DFT results

Pb3Se4 (R-3m, #166)
functional: r2SCAN+rVV10
net magnetic moment: 0.00 μB per formula unit

AlFe3O6 (Pna2_1, #33)
functional: r2SCAN+U
magnetic moment: 0.00 μB per formula unit

GaV5C2 (Immm, #71)
functional: DFT (r2SCAN)
total spin moment: 0.00 μB per formula unit

Li4P2Se6 (P-31m, #162)
functional: hybrid DFT (HSE06)
magnetic moment: 0.00 μB/formula unit

CsAgCl2 (I-4m2)
functional: r2SCAN+rVV10
magnetic moment: 0.00 μB/formula unit

RuCu2O5 (C2/m, #12)
functional: r2SCAN+U
net moment per formula unit: 0.00 μB

PbSnS2 (Pmc21)
functional: r2SCAN+rVV10
magnetic moment per formula unit: 0.00 μB

Ca2SnTe3 (P-3m1)
functional: r2SCAN+rVV10
total magnetic moment per formula unit: 0.00 μB

Co2FeTe4 (C2/m, #12)
functional: WC
remark: another spin order may be lower
net magnetic moment: 1.39 μB per formula unit

NiLiOF (P4/nmm, #129)
functional: PBE+U
magnetic moment per formula unit: 0.00 μB

IrGeP (Pmn2_1, #31)
functional: hybrid DFT (HSE06)
magnetic moment per formula unit: 0.00 μB

NiSc3 (Cmcm, #63)
functional: DFT (r2SCAN)
remark: the magnetic order is undecided
magnetic moment: 0.99 μB/formula unit